Computed values

Within r²SCAN+U, MnRuOCl4 in C2/c, monoclinic is found to have a cell volume V (Z = 4) of 581.8 Å³. NH4CaCl3 in Pmc21, orthorhombic was studied in r²SCAN, where its unit cell volume equals 297.0 Å³, its number of formula units Z equals 2 and its volume per atom equals 16.50 Å³. Within optB86b-vdW, TiSiC2 in P3m1, trigonal is found to have a conventional cell volume (8 atoms) of 93.94 Å³. Cs2Ag2CrTe4 in C2/m was studied in GGA-PBEsol, where its volume of the conventional unit cell equals 555.5 Å³ and its number of formula units Z equals 2. Ba3MgP2O in P4/mmm, tetragonal was studied in PET-OMat-S (machine-learned potential), where its volume of the conventional unit cell (7 atoms) equals 232.4 Å³ and its volume per atom equals 33.20 Å³. Sc4MgNi5 in P4/mmm, tetragonal was studied in r²SCAN, where its conventional cell volume equals 152.4 Å³ and its number of atoms in the cell equals 10. Within r²SCAN-L, Ni3Sb in P63/mmc is found to have a cell volume of 102.3 Å³ and a number of formula units Z of 2. Within GGA-PBEsol, Zr3C2N in P6322, hexagonal is found to have a volume of the conventional unit cell of 148.9 Å³ and a number of atoms in the cell of 12. Within GGA-PBEsol, TaVMn in Imma, orthorhombic is found to have a unit cell volume (12 atoms) of 163.8 Å³. Th2Cu in I4/mcm, tetragonal was studied in GGA-PBEsol, where its cell volume V equals 292.1 Å³ and its number of atoms in the cell equals 12. B8 aluminium phosphide was studied in GGA-PBEsol, where its cell volume equals 63.71 Å³ and its number of formula units Z equals 2. RbAuBr3Cl in P-1, triclinic was studied in r²SCAN+rVV10, where its unit-cell volume (Z = 2) equals 374.8 Å³. Within GGA-PBEsol, FePt4 in R-3m, rhombohedral is found to have a cell volume V (hexagonal axes) of 216.8 Å³ and a number of atoms in the cell of 15. Within r²SCAN, MgZn2CdSSeTe2 in P1, triclinic is found to have a volume of the conventional unit cell of 433.1 Å³, a number of formula units Z of 2 and a volume per atom of 27.07 Å³. yttrium nickel borocarbide in I4/mmm, tetragonal was studied in vdW-DF-cx, where its cell volume equals 128.0 Å³ and its number of atoms in the cell equals 12. Within HSE, silver metagermanate in Imm2, orthorhombic (remark: doubtful: it relaxed to a cell whose proportions differ from the given one's by over 8%) is found to have a unit cell volume of 180.7 Å³ and a number of atoms in the cell of 12. CdSn3Se7 in R-3, rhombohedral was studied in r²SCAN+rVV10, where its unit cell volume (hexagonal axes) equals 1752 Å³ and its number of formula units Z equals 6. Within GGA-PBEsol, A15 V3Ge in Pm-3n, cubic is found to have a unit cell volume of 104.0 Å³ and a number of atoms in the cell of 8. Within LDA, Ru2MoSi6 in I4/mmm, tetragonal is found to have a volume of the conventional unit cell (Z = 2) of 232.8 Å³ and a volume per atom of 12.93 Å³. SnSi7 in P3m1 was studied in PET-OMat-S (machine-learned potential), where its conventional cell volume equals 176.8 Å³, its number of formula units Z equals 1 and its volume per atom equals 22.09 Å³. Within HSE, ScCoNi2B2 in Cccm, orthorhombic is found to have a volume of the conventional unit cell of 243.0 Å³ and a number of formula units Z of 4. zinc aluminum telluride in P-42m, tetragonal was studied in LDA, where its unit cell volume (Z = 1) equals 202.1 Å³. YNi4In in F-43m, cubic was studied in HSE, where its unit cell volume equals 341.9 Å³, its number of formula units Z equals 4 and its volume per atom equals 14.25 Å³. Within r²SCAN, NbIr3 in P63/mmc, hexagonal is found to have a volume of the unit cell of 118.6 Å³, a number of atoms in the cell of 8 and a volume per atom of 14.82 Å³.